DFT results

r²SCAN+U gives Ni1 O4 Sr3 (C2/m) a cell volume V (Z = 4) of 475.2 Å³.